## ordered TaSi1.5Ge0.5C2 (I-4m2), -4.5% (110) biaxial strain, out-of-plane dimension fixed
LDA results
calculated VBM–CBM gap: 0.0 eV

## orthorhombic KNbO3(010)/orthorhombic YFeO3(001) interface
r2SCAN+rVV10 with HSE06 band edges results
valence band discontinuity ΔE_v (positive if higher in KNbO3): -1.17 eV
conduction band discontinuity ΔE_c (positive if higher in KNbO3): -1.51 eV

## CaAs2 (P2_1/m)
r2SCAN+SOC results
remark: The undoped crystal's own electrons and holes change the coefficient by 10 μV/K or more up to 10¹⁹ per cm³ at 300 K, up to 10¹⁹ at 600 K and up to 10²⁰ at 900 K, and the second set's often at heavier doping and lower temperature too. Those values, of which some even have their sign reversed, hang on the overlap, and on giving electrons and holes the same relaxation time. r2SCAN can close a real gap
thermoelectric power of the undoped crystal along its lowest-resistivity direction at 600 K: -67 μV/K
thermoelectric power of the undoped crystal along its lowest-resistivity direction at 900 K: -89 μV/K
thermopower S at 600 K (undoped, direction of second-highest electrical conductivity): 66 μV/K
thermopower S at 900 K (undoped, direction of second-highest electrical conductivity): 60 μV/K

## PNO2F6 (C2/m)
HSE06+D3 results
remark: without LO-TO splitting
maximum zone-center phonon frequency (no LO-TO splitting): 2594 cm-1

## Ca3B2S6 (C2/c)
r²SCAN results
elastic constant C11: 64.2 GPa
elastic constant C12: 29.4 GPa
elastic constant C13: 35.7 GPa
elastic constant C22: 93.8 GPa
elastic constant C23: 28.1 GPa
elastic constant C33: 63.3 GPa

## Ti16Ge4BN7 (Pm), NM calculation
r²SCAN results
formation enthalpy: -1.3 eV/atom

## Sc3PbO (Pm-3m)
r2SCAN+rVV10 results
K_0: 106 GPa

## Ni8N (Fm-3m)
PBEsol results
magnetic moment per atom: 0.3 μB per atom

## HfPd5Ge (P4/mmm)
r²SCAN results
G: 67.6 GPa
Young's modulus E: 180 GPa
Poisson ratio (ν): 0.33
density: 11.6 g/cc
bulk modulus of elasticity: 177 GPa
universal anisotropy: 0.24

## NiCo3F8 (P1)
HSE06 results
maximum magnitude of the atomic-sphere moment μ(Co): 2.60 μ_B
maximum magnitude of the atomic-sphere moment μ(Ni): 1.73 μ_B

## MoS2, Al migration by the interstitial mechanism, bulk 2H, charge +1
HSE06 results
remark: this method missed its lab check
E_mig (within the (0 0 1) plane): 1.33 eV

## BiMnSe2Cl (C2/m)
r2SCAN+rVV10 results
V_zz at the Bi nucleus: -21.4 ×10²¹ V/m²
asymmetry parameter of the electric field gradient at Bi: 0.22
Bi quadrupolar coupling constant C_Q (absolute value): 218 MHz
maximum bismuth nuclear quadrupole resonance (NQR) frequency: 36.2 MHz
V_zz at the Cl nucleus: -6.47 ×10²¹ V/m²
asymmetry parameter of the electric field gradient at Cl: 0.63

## Ta4VMn5 (P4/mmm), (100) surface, ending in Ta4V over 5 Mn
r²SCAN results
WF: 4.3 eV

## Gd3Al5O12 (Ia-3d)
an estimate of Ce³⁺'s light (r2SCAN+U ΔSCF and a learned potential's force constants) results
estimated Stokes shift for trivalent cerium: 0.33 eV
estimated bandwidth of each component of the Ce³⁺ emission doublet at 300 K: 255 meV

## high-pressure hexagonal Li2CO3
r²SCAN results
number of electrons in occupied 2p states per C atom: 1.4
band center ε_2p − E_VBM of occupied C states: -6.34 eV
number of electrons in occupied 2p states per O atom: 4.9
band center ε_2p − E_VBM of occupied O states: -3.37 eV

## AlPO4 (I-4)
r²SCAN results
elongation of the equilibrium crystal shape: 1.17
degree of flatness of the equilibrium particle shape: 1
fraction of the Wulff shape covered by the predominant {hkl} family: 34 %
mean specific surface energy of the Wulff polyhedron: 1.30 J/m^2
energy of formation of a 5 nm nanocrystal: -2.694 eV/atom
Wulff shape sphericity Ψ: 0.943

## Ba2Mn2OSe2F2(103) slab (I4/mmm), outermost layer Se, subsurface F, from the bulk band edges
HSE06 results
E_vac − E_VBM: 4.5 eV

## α-ThSi2-type LaSi2 (I4_1/amd)
r²SCAN results
volume per atom: 22 A^3/atom

## amorphous S0.65Ga0.3As0.05
r2SCAN+rVV10 results
remark: a learned potential made the glass; its conductivities tend to be high
300 K min. thermal conductivity (Cahill-Pohl): 0.49 W/mK
Cahill-Pohl minimum thermal conductivity at high temperature: 0.50 W/mK
longitudinal sound velocity: 3.54 km s⁻¹
S-wave velocity: 1.98 km s⁻¹

## Sr2NiBiN (P4/mmm)
r²SCAN results
V_zz at the Sr nucleus: 6.66 ×10²¹ V/m²
asymmetry parameter of the electric field gradient at Sr: 0.35
Sr quadrupolar coupling constant C_Q (absolute value): 49.1 MHz
maximum strontium nuclear quadrupole resonance (NQR) frequency: 8.11 MHz
V_zz at the Ni nucleus: 0.02 ×10²¹ V/m²
V_zz at the Bi nucleus: 80.5 ×10²¹ V/m²

## Sr4Al2Ir2SbAsO6 (P4mm)
PBEsol results
magnetic moment per atom: 0.0 μB per atom

## Si4AsN3O2 (Cc), ordered, space group P1, 31% unlike pairs
HSE12 results
remark: doubtful: it includes the strain energy of another functional's geometry
total energy minus that of the P1 configuration in which 54% of pairs are unlike: -62.07 meV atom⁻¹

## Ta2O3(SO3)2 (P21/c)
r²SCAN results
calculated VBM–CBM gap: 3.0 eV

## Ta3IrRh2 (P4/mmm), neutral antisite rhodium on the tantalum sublattice (next to 8 Rh and 4 Ta), 24-site supercell
r²SCAN results
density of states N(E) averaged over approximately E_F ± 0.4 eV: 0.712 states/eV per atom

## TbSbO4(001) slab (P-1)
r²SCAN results
remark: 4f levels left out
E_vac − E_VBM: 5.8 eV

## pyrochlore Gd2Hf2O7(111) slab
r²SCAN results
remark: may be polar
surface energy: 1.6 J/m^2

## CoNi4GeTe2 (R-3m)
r²SCAN results
volume per atom: 15 A^3/atom

## Ge(SeO3)2 (P2_1/c)
r²SCAN results
electron–LO-phonon coupling constant α_e: 2.40
electron polaron stabilization energy: 173 meV
polaronic electron mass: 1.6 m_0
valence-band Fröhlich constant: 5.17
E_bind of the hole polaron: 393 meV
effective longitudinal optical phonon frequency: 70 meV

## Ta4W (R-3m)
HSE06 results
lowest zone-center optical phonon frequency (negative if imaginary): 128.0 cm-1

## rhombohedral LaCuO3
r²SCAN results
square root of the per-axis mean-square displacement (MSD) of La at 298 K: 0.072 angstrom
square root of the per-axis mean-square displacement (MSD) of Cu at 298 K: 0.056 angstrom
square root of the per-axis mean-square displacement (MSD) of O at 298 K: 0.090 angstrom

## Li6H5F (C2/m)
HSE06 results
calculated smallest direct gap: 5.11 eV
calculated SOC-corrected band gap: 4.96 eV

## Sr2Au3Al4Sn (P-4m2)
r²SCAN results
reflectivity at 450 nm: 51 %
reflectivity at 550 nm: 53 %
reflectivity at 633 nm: 60 %
reflectivity at 650 nm: 61 %